Computed values

crystal	symmetry	method	density-of-states mass of the electrons [mₑ]	electron mass in the lightest direction [mₑ]	electron mass in the heaviest direction [mₑ]	electrons' distance to the next band at their edge [eV]	density-of-states mass of the holes [mₑ]	hole mass in the lightest direction [mₑ]
Lu3InO6	Ia-3	r2SCAN	0.35	0.36	0.36	2.46	14.50	6.69
thallium indium disulfide	I-42d	r2SCAN	4.63	0.93	0.98	0.57	1.35	0.85